According to r²SCAN, BaSrCaIn₂Sb₄ in Cm, #8 ((1,1) superlattice) has a N(E) within ~0.4 eV of E_F of 0.203 states/eV per atom.
According to PBEsol, Ga_Al (site 4 of 4) in Pt₃Ni₄Al₇ in P4/mmm, #123 (7.14% Ga doping) has a N(E) within ~0.4 eV of E_F of 0.396 states/eV per atom.
According to PBEsol, a neutral Mn vacancy in Y3Mn2Ge7 in P2/m (24-atom cell) has a N(E) within ~0.4 eV of E_F of 0.636 states/eV per atom, a spin polarization ratio near the Fermi energy of 2.78 %, a net μ_spin per cell of 0.936 μ_B and a maximum site-projected spin moment of 1.632 μ_B.
At the BEEF-vdW level, Sc_Ca in CaAl₄ in I4/mmm, #139 (substituted fraction x = 1/9) shows a N(E) within ~0.4 eV of E_F of 0.408 states/eV per atom.
According to optPBE-vdW, AlAu₂Cu₉ in P3̄m1, #164 has a N(E) within ~0.4 eV of E_F of 0.322 states/eV per atom.
At the HSE06 level, Ga₂SbTe₄ in I4/m, #87 shows a N(E) within ~0.4 eV of E_F of 0.456 states/eV per atom.
At the HSE06 level, UFeSi in Pnma, #62 shows a N(E) within ~0.4 eV of E_F of 0.939 states/eV per atom.
At the PBEsol level, neutral Pd_Sb (8-fold site) in CePdSb₂ in P4/nmm, #129 (32-atom host supercell) (remark: doubtful: the average over energy may be far from the value at the Fermi level itself, and can even change the other way) shows a N(E) within ~0.4 eV of E_F of 1.982 states/eV per atom.